r2SCAN+rVV10 with HSE06 band edges gives interstitial Bi in Ba4Bi2O (I4mm) (remark: further charges may be stable) a (+3/+1) thermodynamic transition level below the conduction band edge of 0.93 eV, a (0/−1) thermodynamic transition level above the valence band edge of 0.42 eV and a (0/−1) thermodynamic transition level below the conduction band edge of 0.65 eV. r2SCAN+U predicts that tetragonal CrF3O (#76) (at 300 K) has an a-axis phonon thermal conductivity κph of 1.4 W/(m·K), a phonon thermal conductivity along b of 1.4 W/(m·K) and a LTC along the c-axis of 1.4 W/(m·K). r2SCAN meta-GGA predicts that tetragonal Cu4KS3 (#123) has a total e–ph coupling constant of 0.27, a Σλ_ν/λ for the three lowest phonon branches (ν = 1–3) of 36 %, a superconducting transition temperature of 0.00 K, an anisotropic superconducting transition temperature of 0.00 K, an electronic specific heat coefficient γ including electron-phonon enhancement of 10 mJ/(K² mol of formula units) and a total DOS at the Fermi level (both spins) of 0.42 per eV per atom. r2SCAN meta-GGA gives monoclinic AgO32Sc7Y8 (#8) (remark: the magnetic order is undecided) a net spin moment of 0.04 μB/atom. r2SCAN meta-GGA gives hexagonal Ba4CuN3 (#187) a net spin moment of 0.00 μB/atom. r2SCAN+rVV10 gives orthorhombic AlClO (#59) (at 600 K) a median MFP of heat-carrying phonons of 36 nm, a median group velocity vg of the heat carriers of 4.5 km s⁻¹ and a median lifetime of heat-carrying phonons of 9.1 ps. r2SCAN meta-GGA predicts that orthorhombic Bi2CuPd5 (#51) has a nearest-neighbour bond length d(Pd–Bi) of 2.83 Å, a nearest-neighbour bond length d(Pd–Cu) of 2.84 Å and a nearest-neighbour Pd–Pd distance of 2.86 Å. PET-OMAD-S (machine-learned potential) gives Al5Ga (C2) a formation energy per atom of 0.24 eV atom⁻¹. r2SCAN with HSE06 band edges gives Se_i in tetragonal Be2SSe (#122) (in the growth that favours it most) an E_f(q = +2, EF = E_VBM) of 3.02 eV and an E_f(q = +1, EF = E_VBM) of 3.67 eV. r2SCAN meta-GGA gives rhombohedral F6GeLi2Zn (#146) an E_above_hull of 136 meV per atom, a cohesive energy of 3.99 eV atom⁻¹ and a calculated density of 3.99 g cm⁻³. r2SCAN meta-GGA gives CaSbF5 (Cc) an ion-clamped dielectric constant of 2.34, an ε_ion of 4.98, a refractive index of 1.53, a refractive index anisotropy (Δn) of 0.060, a sub-bandgap reflectance of 0.044 and an electronic part of the polarisability (αel) of 8.58 Å³ per formula unit. r2SCAN meta-GGA gives monoclinic AuGaS2 (#9) an occupied S 3p band center relative to the valence band maximum of -3.64 eV.